Cs2PbGeI4Br2 in I4/mmm by PET-OMat-S (machine-learned potential) => volume of the conventional unit cell (Z = 2) 895.2 Å³, volume per atom 44.76 Å³
orthorhombic LaNi$_{10}$Si$_{2}$ in Immm by r2SCAN => volume of the conventional unit cell 315.6 Å³, number of atoms in the cell 26
monoclinic CY in C2/m by PBEsol => volume of the conventional unit cell (16 atoms) 281.3 Å³
tetragonal B$_{4}$BiP$_{2}$Sb in P$\bar{4}$m2 by TPSS => volume of the conventional unit cell (Z = 1) 121.7 Å³, volume per atom 15.22 Å³
tetragonal CuGa$_{2}$MnPt$_{2}$Ti$_{2}$ in P$\bar{4}$m2 by PBEsol => volume of the conventional unit cell 110.4 Å³, number of atoms in the cell 8
tetragonal BaO$_{6}$RuSnSr in I$\bar{4}$ by LDA => volume of the conventional unit cell (Z = 2) 252.9 Å³
cubic Co$_{4}$CuTa in F$\bar{4}$3m by PBEsol => volume of the conventional unit cell (Z = 4) 276.6 Å³
rhombohedral C$_{2}$N$_{3}$Zr$_{5}$ in R$\bar{3}$m by PBEsol => volume of the conventional unit cell (hexagonal axes, Z = 3) 365.4 Å³
orthorhombic AgLa$_{2}$PtZn$_{4}$ in Amm2 by SevenNet-l3i5 (machine-learned potential) => volume of the conventional unit cell 329.6 Å³, number of formula units Z 2, volume per atom 20.60 Å³
Al3GaPNAs2 in Amm2 by HSE06 => volume of the conventional unit cell 301.9 Å³, number of formula units Z 2
trigonal OsTh$_{2}$ in P$\bar{3}$m1 by r2SCAN+rVV10 => volume of the conventional unit cell (3 atoms) 90.45 Å³
tetragonal BeCsP in P4/nmm by r2SCAN => volume of the conventional unit cell 194.0 Å³, number of atoms in the cell 6